Computed values

compound & symmetry & method & remark & ΔH$_{mix}$ from the Im$\bar{3}$m end members W and In [meV per atom] \\
\hline
InW3 & Fm-3m & DFT-PBEsol & doubtful: the cell and its end members may not have kept one structure & 567.7 \\